Simulation summary

DFT (LDA) run on LaCrC₂ (Amm2, #38) finished: orbital magnetic moment of the most magnetic element = -0.005 Bohr magnetons